Formula, Space group, System, Theory, Remark, Debye temperature Θ_D from the average sound velocity [K]
Cl2 Li1 O4 Sb3, Amm2, -, PBE0, -, 299.4
iron(III) antimonate (FeSbO4), Cmmm, -, r²SCAN, -, 606.6
Ge1 Sb1 V1, I4mm, -, HSE06, -, 457.4
Fe1 Nb2 Ni1 Sn2, I-42d, -, GGA-PBEsol, -, 391.8
Cs2 P1 Sb1 Sn2, P3m1, -, SOGGA11, -, 147.1
Mo2 Ru1, I4/mmm, -, GGA-PBEsol, -, 353.7
Cd1 O2 Sr2 Te2 Zn1, P3m1, -, GGA-PBEsol, -, 236.8
platinum silicide (PtSi), C2/m, -, GGA-PBEsol, -, 219.4
Al3 As3 Ga4 Sb4, Imm2, -, PET-OMat-S (machine-learned potential), -, 284.8
Ca1 Pt1 Se6, P-1, -, r²SCAN, -, 144.6
Ga2 Mg1 Se2 Te2, P1, -, GGA-PBEsol, -, 201.7
Li5TlO4, P2/m, -, GGA-PBEsol, -, 457.5
Mn4Fe2Pt2PdNi, I4mm, -, PET-OMat-S (machine-learned potential), -, 299.4
Ag1 Cu7, Fm-3m, same cell size and shape as Pd7Ag, LDA, doubtful, 253.8
LiGe2, R-3m, -, r²SCAN, -, 316.5
Cu1 Hf2 Pd1, P4mm, superlattice period 1 + 1, PET-OMAD-S (machine-learned potential), -, 272.9